DFT results

HfMg5Sc4 (space group P4/mmm, tetragonal) / r2SCAN / net moment 0.0 μB/atom
C15Hf4Zr12 (space group Im-3m, cubic) / r2SCAN / shear modulus 170 GPa / Young's modulus 406 GPa